When I41md NbP(001) on Fm-3m PaAs(100) is calculated with r2SCAN+rVV10, the shortest distance across is 2.48 Å.